Computed values

crystal	space group	method	result
YHf2Ir2	Fmmm, No. 69	GGA-PBEsol	volume of the conventional unit cell 424.1 Å³; number of formula units Z 4
La2PdN2	I4/mmm, No. 139	vdW-DF3-opt2	volume of the conventional unit cell (10 atoms) 177.1 Å³